Compound & Symmetry & Case & Method & Mean isomer shift against CaSnO3 or SnO2 [mm/s] \\
\hline
Ba2RhAu3Sn4 & P-4m2 & 119Sn Mössbauer spectrum & r2SCAN meta-GGA & 2.01 \\
Ir3 Mg1 Sn4 Sr2 & P-4m2 & 119Sn Mössbauer spectrum & r2SCAN meta-GGA & 1.67 \\